{"formula": "ordered Hf0.2Ti0.8Se2", "sg": "P-3m1", "xc": "r²SCAN+D4", "volume of the unit cell [Å³]": 345.2, "number of atoms in the cell": 15}
{"formula": "Li3Mg3Pd3Si2P", "sg": "Imm2", "xc": "DFT (r2SCAN)", "cell volume [Å³]": 341.8, "number of formula units Z": 2}
{"formula": "Y2IrGa3", "sg": "P6_3/mmc", "xc": "DFT (r2SCAN)", "cell volume [Å³]": 222.9, "number of atoms in the cell": 12, "volume per atom [Å³]": 18.57}
{"formula": "KCaBi", "sg": "P4/nmm", "xc": "optB88-vdW", "unit cell volume [Å³]": 244.7, "number of formula units Z": 2, "volume per atom [Å³]": 40.78}